Formula & Symmetry & Method & Volume of the unit cell [Å³] & Number of formula units Z \\
\hline
Cs2CaMgAs2 & P-4m2 & r²SCAN & 203.8 & 1 \\